Calculated properties

ZrAgZnIn (space group P4mm, tetragonal); GGA-PBEsol; unit-cell volume 73.08 Å³; number of formula units Z 1
LaYO3 (space group R-3, rhombohedral); SCAN+rVV10; unit-cell volume (hexagonal axes, 30 atoms) 475.2 Å³